DFT results

| compound | space group | functional | result |
|---|---|---|---|
| Zr₄AsC₂S | P-6m2 | MACE-MPA-0 (machine-learned potential) | cell volume V 127.9 Å³; number of atoms in the cell 8 |
| Sc₃Mg₂Cu₂ | Cmmm | r2SCAN meta-GGA | cell volume V (Z = 2) 279.6 Å³; volume per atom 19.97 Å³ |
| BiTi₂NS₂ | R-3m | r2SCAN meta-GGA | cell volume V (hexagonal axes, Z = 3) 304.4 Å³ |
| Co₂Cu₂InTl | P-6m2 | DFT (PBE) | cell volume V 90.54 Å³; number of atoms in the cell 6 |
| Sr₂ZnSi | Amm2 | MS2 | cell volume V 236.7 Å³; number of atoms in the cell 8 |
| Ca₃N₂₂ | Cmmm | r2SCAN meta-GGA | cell volume V 1066 Å³; number of formula units Z 2 |
| VNiIrGa | I-4m2 | r2SCAN meta-GGA | cell volume V (Z = 2) 103.3 Å³ |
| bromargyrite (silver monobromide) | - | DFT-LDA | cell volume V (Z = 4) 174.1 Å³; volume per atom 21.77 Å³ |